Computed values

| Formula | Symmetry | Functional | Result |
|---|---|---|---|
| Hf₃Pd | Cmcm, No. 63 | r2SCAN meta-GGA | convex hull distance ΔE_hull 59 meV per atom; atomisation energy per atom 6.12 eV atom⁻¹; DOS at EF 0.91 per eV per atom; unrenormalised electronic heat capacity coefficient 8.60 mJ/(mol K²); ρ 13.02 g/cm3; formation energy with SOC -0.328 eV atom⁻¹ |
| Cu₃FeO₁₆P₄ | Pm, No. 6 | r²SCAN+U | convex hull distance ΔE_hull 130 meV per atom; DOS at EF 0.15 per eV per atom; unrenormalised electronic heat capacity coefficient 8.4 mJ/(mol K²); ρ 3.50 g/cm3 |
| Ge₄RuZn | I4/mcm, No. 140 | r2SCAN meta-GGA | convex hull distance ΔE_hull 92 meV per atom; atomisation energy per atom 3.93 eV atom⁻¹; DOS at EF 0.11 per eV per atom; unrenormalised electronic heat capacity coefficient 1.62 mJ/(mol K²); ρ 7.79 g/cm3 |
| Au₂InMg | P2/m, No. 10 | r2SCAN meta-GGA | convex hull distance ΔE_hull 51 meV per atom; atomisation energy per atom 3.14 eV atom⁻¹; DOS at EF 0.30 per eV per atom; unrenormalised electronic heat capacity coefficient 2.84 mJ/(mol K²); ρ 11.75 g/cm3; formation energy with SOC -0.398 eV atom⁻¹ |